{"compound": "MgZrZn", "space_group": "I4mm", "method": "DFT (r2SCAN)", "remark": "metallic, and in good metals electrons carry most of the heat", "Pugh's ratio B/G": 1.68, "compressional wave velocity [km/s]": 5.04, "shear-wave speed cs [km/s]": 2.90, "mean acoustic wave velocity [km/s]": 3.22, "θD [K]": 358, "amorphous limit of the lattice thermal conductivity [W m⁻¹ K⁻¹]": 0.84}